1. tetragonal CuFeOS (P4/nmm, #129): rev-vdW-DF2 unit cell volume (8 atoms) 111.5 Å³, volume per atom 13.93 Å³
2. orthorhombic ZrTcN3 (Cmcm, #63): DFT (r2SCAN) unit cell volume (Z = 4) 209.4 Å³
3. rhombohedral In2Al5P3As4 (R3m, #160): DFT-PBEsol unit cell volume (hexagonal axes, Z = 3) 973.9 Å³, volume per atom 23.19 Å³
4. ZrWO2 (P-6): DFT-PBE unit cell volume 145.3 Å³, number of formula units Z 3
5. tetragonal NiGa2Te4 (P-42m, #111): PET-OMat-S (machine-learned potential) unit cell volume 207.6 Å³, number of atoms in the cell 7, volume per atom 29.66 Å³
6. Li4ZrTiN4 (P2): hybrid DFT (HSE06) unit cell volume (10 atoms) 94.00 Å³
7. triclinic AlMo3O8 (P-1, #2): DFT (r2SCAN) unit cell volume 252.0 Å³, number of atoms in the cell 24
8. NdCo2Ge2 (I4/mmm): DFT-PBEsol (remark: not the ground state) unit cell volume (Z = 2) 159.0 Å³, volume per atom 15.90 Å³
9. C15b ZrNi5: DFT-PBE unit cell volume (24 atoms) 301.4 Å³, volume per atom 12.56 Å³
10. Na2CO3 (Cc): DFT-PBEsol unit cell volume (Z = 4) 275.3 Å³
11. orthorhombic RbNi2B2 (Cmcm, #63): DFT (r2SCAN) unit cell volume 347.4 Å³, number of formula units Z 4
12. monoclinic Ba3SrCu4O8 (Cm, #8): MACE-MPA-0 (machine-learned potential) unit cell volume 526.9 Å³, number of atoms in the cell 32